Simulation summary

Calculations on a bilayer with phosphorene on top of PdSe₂ with HSE06 with r2SCAN's spin-orbit shift yield a computed bandgap of PdSe₂ of 2.252 eV and a computed bandgap of phosphorene of 1.554 eV.
Calculations on C₁₄H₁₂MnN₂O₆ (space group P2₁/c, no. 14) with r2SCAN+rVV10 yield an electron effective mass for density of states calculations of 6.9 m_0, an effective density of states for electrons at T = 300 K of 4.6e+20 per cm³, an energy separation to the next conduction band of the same spin of 0.01 eV, a density of states effective mass of holes of 15 m_0, a valence band effective density of states Nv at 300 K of 1.5e+21 per cm³ and an energy offset ΔE to the next same-spin valence band of 0.19 eV.
Calculations on a manganese substitutional on chromium (Mn_Cr) in a sheet of CrI₃ (1 in every 8 substituted) with PBEsol yield a work function of 5.23 eV.
With r²SCAN, we obtain for Sr₂Pd₃As₃ (space group Immm, no. 71) a D(EF) of 0.30 per eV per atom.
With r2SCAN+rVV10 shifted to the HSE06 gap, we obtain for AlSiSe (space group R-3m) a computed offset of the absorption onset above the band gap of 0.90 eV, a direct optical absorption onset E_onset at 10 μm⁻¹ of 3.32 eV, a 589 nm absorption coefficient due to k-conserving transitions of 0.00 per μm and a η_max of an ideal 0.5 μm thick solar cell (direct transitions only) of 7.1 %.
With r2SCAN+U and HSE06, we obtain for Ni₁₅Ti₄O₂₄ (space group P3̄m1, no. 164) a ν of the strongest IR band of 622 cm-1, an integrated molar absorption coefficient of the strongest IR band of 7537 km/mol, a total intensity of the IR-active modes of 30636 km/mol and a frequency of the highest polar LO mode of 799 cm-1.
With r²SCAN, we obtain for Y₃Au₄Ge₂Si₂ (space group Immm, no. 71) a mean atoms-in-molecules (AIM) charge on Y of 1.73 e, a mean atoms-in-molecules (AIM) charge on Au of -0.91 e, a mean atoms-in-molecules (AIM) charge on Ge of -0.90 e and a mean atoms-in-molecules (AIM) charge on Si of 0.13 e.
Calculations on SrAg4Ga (space group Cmmm) with r²SCAN yield a magnitude of CQ(Ga) of 8.23 MHz and a highest ν_NQR(Ga) of 4.15 MHz.
With r²SCAN, we obtain for LiAu₂ZnAl (space group P3m1, no. 156) an average volume per atom of 16.9 Å³/atom.
Calculations on MgPtGa (space group P6₃/mmc, no. 194) with r²SCAN yield an absorption cross section per unit volume of a small sphere in water from 400 to 700 nm of 25 μm²/μm³ and an absorption cross section per unit volume of a small sphere in water from 700 to 1350 nm of 2.7 μm²/μm³.
With r²SCAN, we obtain for the (01-12) surface of BeSnO3 (space group R-3c) a surface energy σ of 1.49 J m⁻².
With r²SCAN, we obtain for Ca2MgPd3 (space group R-3m) an absorption cross section per unit volume of a small sphere in water from 400 to 700 nm of 28 μm²/μm³ and an absorption cross section per unit volume of a small sphere in water from 700 to 1350 nm of 4.1 μm²/μm³.
With rVV10, we obtain for a freestanding sheet of InBi₂Te₄ (space group R3̄m, no. 166) (thickness of 2 layers) an energy of cleavage of 0.47 J m⁻².
With r²SCAN, we obtain for the (10-12) surface of MgZnS2 (space group P3m1) a surface energy σ of 0.44 J m⁻².
With PET-OMat-S (machine-learned potential), we obtain for PdNi₂Al (space group P4/mmm, no. 123) (-1.5% [001] uniaxial strain) (remark: without LO-TO splitting) a highest optical phonon frequency at Γ of 301 cm-1.
Calculations on Li₂SnSSe₂ (space group Imm2, no. 44) with PET-OMat-S (machine-learned potential) yield a heat of formation of -0.84 eV per atom.